Y5Ga3 in P4/ncc
functional: DFT-r2SCAN
magnetization M: 0.08 Bohr magnetons per atom

Fr2 H1 Sb1 in #62
functional: r2SCAN+rVV10
magnetization M: 0.00 Bohr magnetons per atom

Mg2MnO3 in P-3m1
functional: r2SCAN+U
magnetization M: 0.00 Bohr magnetons per atom

intermetallic Mn₂Fe₃Al₃ in #12
functional: DFT-r2SCAN
magnetization M: 1.60 Bohr magnetons per atom